| Formula | Symmetry | Method | Phonon free energy at 50 K [meV/atom] | Phonon free energy at 100 K [meV/atom] | Phonon free energy at 200 K [meV/atom] | Phonon free energy at 298 K [meV/atom] | Phonon free energy at 600 K [meV/atom] | Phonon free energy at 1000 K [meV/atom] |
|---|---|---|---|---|---|---|---|---|
| Sr2SnIrO6 (strontium tin iridium oxide) | No. 14 | r2SCAN | 57 | 55 | 44 | 24 | -73 | -259 |